Computed values

Q: What does r²SCAN+rVV10 give for CdAgTeI (space group P3m1)?
A: The unit-cell volume is 139.1 Å³ and the number of atoms in the cell is 4.

Q: What does r²SCAN+U give for the potassium lithium chromium chloride K3LiCr2Cl9 (space group P-3m1)?
A: The unit-cell volume (15 atoms) is 356.1 Å³.

Q: What does DFT (r2SCAN) give for L12 AlHf3?
A: The unit-cell volume (4 atoms) is 80.60 Å³.

Task: estimate the MACE-MPA-0 (machine-learned potential) result for Sc5Sb4S (space group Immm).
Answer: unit-cell volume (20 atoms) 482.2 Å³

Task: estimate the r²SCAN+D4 result for cesium cyanide (CsCN) (space group Pmmn).
Answer: unit-cell volume 186.3 Å³ and number of formula units Z 2

Task: estimate the DFT (PBEsol) result for AuPF6 (space group Fm-3m).
Answer: unit-cell volume (Z = 4) 562.2 Å³ and volume per atom 17.57 Å³

Task: estimate the DFT (r2SCAN) result for CdTe (space group P63/mmc).
Answer: unit-cell volume 113.9 Å³ and number of atoms in the cell 4

Task: estimate the GFN1-xTB (tight binding) result for SnSiGe2 (space group R-3m).
Answer: unit-cell volume (hexagonal axes) 614.6 Å³, number of formula units Z 6 and volume per atom 25.61 Å³

Q: What does DFT (PBEsol) give for the tantalum indium fluoride TaInF3 (space group Pm-3m) (remark: doubtful: a missing or small moment may come from starting with too little spin, or none)?
A: The unit-cell volume (Z = 1) is 76.33 Å³ and the volume per atom is 15.27 Å³.

Q: What does r²SCAN+D3(BJ)-ATM give for calcium hexafluorotitanate (CaTiF6) (space group R-3)?
A: The unit-cell volume (hexagonal axes, Z = 3) is 417.1 Å³.

Q: What does vdW-DF-cx give for rhombohedral CuScO2?
A: The unit-cell volume (hexagonal axes) is 152.5 Å³ and the number of formula units Z is 3.

Task: estimate the DFT (r2SCAN) result for the strontium calcium oxide Sr4CaO5 (space group I4/m).
Answer: unit-cell volume 330.0 Å³ and number of atoms in the cell 20